Computed values

We ran LAK on zinc-blende GaN and found that its unit-cell volume is 94.25 Å³, its number of formula units Z is 4 and its volume per atom is 11.78 Å³.
We ran r2SCAN on hexagonal Sc₃CoIn (space group P6₃/mmc, no. 194) and found that its unit cell volume (Z = 2) is 209.9 Å³ and its volume per atom is 20.99 Å³.
We ran PET-OMat-S (machine-learned potential) on In2GaAl3N6 (space group Cm) and found that its volume of the unit cell is 298.7 Å³ and its number of atoms in the cell is 24.
We ran r2SCAN on hexagonal Sr₂Mg₆Sn₃ (space group P-62m, no. 189) and found that its conventional cell volume (11 atoms) is 310.3 Å³.
We ran CHGNet 0.3.0 (machine-learned potential) on FeSn2 (space group Fmmm) and found that its volume of the unit cell (24 atoms) is 465.2 Å³.
When rhombohedral SbSiSe₄ (space group R-3m, no. 166) is calculated with r2SCAN+rVV10, the cell volume (hexagonal axes, 18 atoms) is 433.3 Å³.
When trigonal CaCd₂Sb₂ (space group P-3m1, no. 164) is calculated with TPSS, the volume of the conventional unit cell (5 atoms) is 145.2 Å³.
We ran PET-MAD-S 1.6 (machine-learned potential) on Mo2WSe9 (space group P-3m1) and found that its unit-cell volume (12 atoms) is 351.3 Å³.
We ran r2SCAN on orthorhombic CsPt₉AgGeSb₂ (space group Amm2, no. 38) and found that its volume of the unit cell is 568.4 Å³ and its number of atoms in the cell is 28.
When orthorhombic Hg₅GaP₂O (space group Pna2₁, no. 33) is calculated with r2SCAN+rVV10, the unit-cell volume is 1599 Å³ and the number of atoms in the cell is 72.
We ran PBEsol on orthorhombic EuFeO₃ (space group Pnma, no. 62) (remark: not the ground state) and found that its volume of the conventional unit cell is 214.6 Å³ and its number of atoms in the cell is 20.
We ran r2SCAN on vacancy-ordered double perovskite Rb₂TiBr₆ and found that its unit cell volume (36 atoms) is 1175 Å³.
We ran r2SCAN+U on monoclinic U₂O₄Br₃Cl (space group C2/m, no. 12) and found that its volume of the unit cell is 1541 Å³, its number of formula units Z is 4 and its volume per atom is 38.52 Å³.
When tetragonal Ta₂NbAl (space group P4/mmm, no. 123) is calculated with r2SCAN, the unit cell volume (Z = 1) is 69.48 Å³ and the volume per atom is 17.37 Å³.
We ran r2SCAN+rVV10 on monoclinic Zn₂MnTa₂O₈ (space group C2/c, no. 15) and found that its volume of the conventional unit cell is 591.2 Å³ and its number of atoms in the cell is 52.
When orthorhombic MnGeO₂ (space group Cmc2₁, no. 36) is calculated with r2SCAN+rVV10, the volume of the unit cell is 212.0 Å³ and the number of formula units Z is 4.
We ran SevenNet-l3i5 (machine-learned potential) on tetragonal VCr₇ (space group I4/mmm, no. 139) and found that its cell volume V is 188.5 Å³, its number of atoms in the cell is 16 and its volume per atom is 11.78 Å³.
When SrZrGe2Si2 (space group Imm2) is calculated with PBE, the conventional cell volume is 258.9 Å³, the number of formula units Z is 2 and the volume per atom is 21.57 Å³.
When tetragonal YZr₂Au₃ (space group P4/mmm, no. 123) is calculated with optB88-vdW, the unit cell volume is 124.9 Å³, the number of formula units Z is 1 and the volume per atom is 20.81 Å³.
We ran r2SCAN on tetragonal BaZnBr₄ (space group P-42₁c, no. 114) and found that its volume of the conventional unit cell is 410.0 Å³ and its number of atoms in the cell is 12.
When orthorhombic Au₂CdGeSe₂Te₂ (space group Fmm2, no. 42) is calculated with PBEsol, the cell volume is 903.3 Å³ and the number of formula units Z is 4.
When trigonal GeP (space group P-3m1, no. 164) is calculated with r2SCAN+rVV10, the volume of the conventional unit cell (4 atoms) is 78.32 Å³ and the volume per atom is 19.58 Å³.
We ran PET-OMAD-S (machine-learned potential) on rhombohedral Sr₈InN₄ (space group R-3m, no. 166) and found that its cell volume (hexagonal axes) is 1199 Å³, its number of formula units Z is 3 and its volume per atom is 30.75 Å³.
We ran r2SCAN+rVV10 on cubic CaCd₃O₄ (space group Pm-3m, no. 221) and found that its volume of the unit cell is 104.2 Å³, its number of atoms in the cell is 8 and its volume per atom is 13.03 Å³.